Q: What does optB88-vdW give for Sn3SiGe4 (space group P3m1)?
A: The cell volume V is 226.8 Å³, the number of formula units Z is 1 and the volume per atom is 28.35 Å³.

Task: estimate the PET-OMAD-S (machine-learned potential) result for Li₂CdZnP₂ (space group R3m).
Answer: unit cell volume (hexagonal axes) 302.1 Å³ and number of formula units Z 3

Task: estimate the DFT-r2SCAN result for Mg2InSbN4 (space group Pmn21).
Answer: conventional cell volume (16 atoms) 222.8 Å³ and volume per atom 13.92 Å³

Task: estimate the r2SCAN+rVV10 result for CsPtGe3 (space group I4mm).
Answer: unit cell volume 225.9 Å³ and number of formula units Z 2

Q: What does r2SCAN+U give for W4SiO12 (space group C2/c)?
A: The volume of the unit cell is 1185 Å³ and the number of formula units Z is 4.

Task: estimate the DFT-PBE result for CsGeCl₃ (space group R3m).
Answer: unit cell volume (hexagonal axes, 15 atoms) 501.3 Å³

Q: What does PET-OMAD-S (machine-learned potential) give for Cu₂Al₃ (space group P3̄m1)?
A: The unit cell volume is 72.46 Å³ and the number of formula units Z is 1.

Q: What does DFT-PBEsol give for B2 NiAl (space group Pm-3m)?
A: The unit cell volume is 23.46 Å³, the number of formula units Z is 1 and the volume per atom is 11.73 Å³.

Q: What does rVV10 give for Mo₃S₅Te (space group P31m)?
A: The cell volume (9 atoms) is 184.4 Å³.

Task: estimate the SevenNet-l3i5 (machine-learned potential) result for Hf₄Fe₃Pt (space group Pmmm).
Answer: conventional cell volume (8 atoms) 130.3 Å³

Q: What does DFT-r2SCAN give for In2Ge2O7 (space group Fd-3m)?
A: The volume of the unit cell is 928.2 Å³ and the number of atoms in the cell is 88.

Task: estimate the DFT-PBE result for In₃Al₂P₅ (space group R3m).
Answer: unit cell volume (hexagonal axes, 30 atoms) 722.6 Å³

Task: estimate the DFT-r2SCAN result for rhombohedral BiFeO₃ (space group R3c).
Answer: cell volume (hexagonal axes, Z = 6) 373.5 Å³

Task: estimate the MACE-MPA-0 (machine-learned potential) result for In3Al2P3As2 (space group Imm2).
Answer: volume of the unit cell 501.9 Å³ and number of formula units Z 2

Q: What does DFT-HSE06 give for SrAgLiGe₂ (space group I4̄m2)?
A: The unit-cell volume is 213.1 Å³ and the number of atoms in the cell is 10.

Task: estimate the rigid-ion Morse (force field) result for MgZnAl₄O₈ (space group F4̄3m).
Answer: cell volume 524.0 Å³ and number of atoms in the cell 56

Task: estimate the DFT-PBEsol result for Ge₂Si₃C₂ (space group R3m).
Answer: volume of the unit cell (hexagonal axes, Z = 6) 617.8 Å³

Task: estimate the EAM (force field) result for L12 Ni₃Pd.
Answer: unit cell volume 48.07 Å³, number of atoms in the cell 4 and volume per atom 12.02 Å³

Task: estimate the r2SCAN+rVV10 result for Mo₂CrS₂Se₄ (space group P3m1) (remark: not the ground state; doubtful).
Answer: unit-cell volume 177.5 Å³, number of formula units Z 1 and volume per atom 19.72 Å³

Q: What does DFT-r2SCAN give for TbP₅O₁₄ (space group P2₁/c)?
A: The unit-cell volume is 998.4 Å³ and the number of atoms in the cell is 80.

Q: What does DFT-r2SCAN give for Sc₃Co₂Ga₉ (space group Immm)?
A: The volume of the unit cell (Z = 2) is 440.7 Å³ and the volume per atom is 15.74 Å³.

Task: estimate the DFT-r2SCAN result for SnGe₅Pb₂ (space group Pmm2).
Answer: conventional cell volume 229.3 Å³ and number of atoms in the cell 8

Q: What does DFT-PBEsol give for CsRbLiRhBr₆ (space group P3m1)?
A: The conventional cell volume is 299.0 Å³ and the number of formula units Z is 1.

Task: estimate the DFT-r2SCAN result for Zr₂Ni₁₂P₇ (space group P6̄).
Answer: volume of the unit cell (21 atoms) 246.8 Å³